compound & space group & case & theory & remark & result \\
\hline
monoclinic Cu$_5$Au$_5$Sn$_2$ & No. 4 & 2 + 2 superlattice & r²SCAN & - & volume 16.0 Å³/atom \\
tetragonal FeCo$_2$CuN & No. 123 & - & r²SCAN & - & elastic constant (C11) 398 GPa; elastic constant (C12) 123 GPa; elastic constant (C13) 95.4 GPa; elastic constant (C33) 376 GPa; elastic constant (C44) 57.4 GPa; elastic constant (C66) 77.2 GPa \\
orthorhombic TiMoB$_2$ & No. 38 & - & r²SCAN & - & volume 10.2 Å³/atom \\
C18H30Cl2O2P2PtS2 & P-1 & - & r²SCAN+rVV10 & - & nearest neighbours (Pt–Cl) 2.32 Å \\
tetragonal Y$_2$NiZnC & No. 123 & - & r²SCAN & - & plasma frequency 3.99 eV; rms Fermi velocity 3.92 ×10⁵ m/s; resistivity times mean free path 12.9 ×10⁻¹⁶ Ω m²; lowest plasma frequency 3.79 eV; highest plasma frequency 4.36 eV; resistivity times mean free path along best axis 10.4 ×10⁻¹⁶ Ω m² \\
tetragonal BaSr$_4$Fe$_5$O$_{15}$ & No. 123 & - & r²SCAN+U & - & resistivity times mean free path along worst axis 44.3 ×10⁻¹⁶ Ω m²; spin polarisation of current 100 % \\
monoclinic Sr$_2$ZnBiP & No. 11 & Zn vacancy, in the growth that favours it most & r²SCAN+rVV10 with HSE06 band edges & - & formation energy with Fermi level in mid gap 1.14 eV \\
tetragonal K$_2$PbSnTe$_4$ & No. 121 & - & r²SCAN+rVV10 shifted to the HSE06 gap & - & theoretical onset above band gap 1.01 eV; onset of direct absorption at 10 per μm 1.94 eV; direct absorption at 589 nm 44 per μm; efficiency of an ideal solar cell 0.5 μm thick by direct absorption 9.1 % \\
orthorhombic CsAgSiAs$_2$ & No. 67 & - & r²SCAN+rVV10 & - & energy of formation -0.36 eV/atom \\
rhombohedral Ca$_2$Ni$_3$Sn & No. 166 & - & SevenNet-l3i5 (machine-learned potential) & - & lowest optical phonon at the zone centre (negative if imaginary) -31.23 cm⁻¹ \\
rhombohedral ZnGa$_4$As$_4$S & No. 160 & Mg atom occupying a Ga lattice site, site 3a at 0 0 0.4 & HSE & - & transition level above valence band (0/-1) 0.04 eV; transition level below conduction band (0/-1) 1.39 eV \\
rhombohedral Ca$_5$Y$_3$Se$_8$ & No. 166 & - & r²SCAN+rVV10 & - & colour CIELAB (L*) 31; colour CIELAB (a*) 0.00; colour CIELAB (b*) -17; colour CIELAB (C*) 17 \\
cubic RuSn & No. 221 & - & r²SCAN & - & shear modulus 69.6 GPa; Young's modulus 186 GPa; Poisson ratio 0.34; density 11.1 g/cm³; hydrostatic bulk modulus 192 GPa; universal anisotropy index 0.69 \\
chalcopyrite cadmium silicon phosphide(103) & - & - & r²SCAN & - & surface energy 0.94 J/m2 \\
Nd1 P2 Rh2 & P4/nmm & - & r²SCAN & - & superconducting gap without 4f moments 0.35 meV; gap spread without 4f moments 90 %; London penetration depth without 4f moments 69 nm; coherence length without 4f moments 150 nm; Sommerfeld coefficient with phonon enhancement 9.5 mJ/(K² mol of formula units); states of both spins at Fermi level 0.52 per eV per atom \\
hexagonal PmZn$_3$P$_3$ & No. 194 & - & r²SCAN & - & electron density of states mass 1.2 m_e; effective density of conduction states at 300 K 3.4e+19 per cm³; distance to the next conduction band 0.00 eV; hole mass 0.43 m_e; hole density of states mass 0.71 m_e; effective density of valence states at 300 K 1.5e+19 per cm³ \\
tetragonal MgP$_2$ & No. 96 & N atom occupying a P lattice site, site 8b at 0.02 0.02 0.63, in the growth that favours it most & r²SCAN with HSE06 band edges & - & formation energy with Fermi level in mid gap 1.66 eV \\
BaMgAu2Si2 & P-3m1 & - & r²SCAN & - & energy of formation -0.52 eV/atom \\
tetragonal Sc$_2$O & No. 141 & - & OFR2 & - & density of states within about 0.2 eV of the Fermi level 0.660 states/eV per atom \\
rhombohedral NaTaBr$_6$ & No. 148 & - & r²SCAN+rVV10 shifted to the HSE06 gap & - & refractive index at long wavelengths 2.18; electronic permittivity 4.73; refractive index at 589 nm 2.38; birefringence at long wavelengths 0.018; birefringence at 589 nm 0.034; Abbe number 5.8 \\
monoclinic Zr$_2$CuGa$_3$ & No. 8 & - & r²SCAN & - & field gradient Vzz (Cu) 1.66 ×10²¹ V/m²; field gradient's asymmetry (Cu) 0.27; quadrupole coupling size (Cu) 8.82 MHz; highest NQR line (Cu) 4.46 MHz \\
SrCeVO4 & I4mm & - & r²SCAN+U & - & nearest neighbours (V–O) 1.93 Å; nearest neighbours (Ce–O) 2.29 Å; nearest neighbours (Sr–O) 2.41 Å \\
monoclinic La$_3$NOS$_2$ & No. 12 & - & HSE & - & theoretical band gap 2.93 eV \\
germanium-arsenic-selenium glass (8 at.% Ge, 26 at.% As and 66 at.% Se) & - & - & r²SCAN with HSE06's shift & a learned potential made the glass & refractive index at 1550 nm 2.687 \\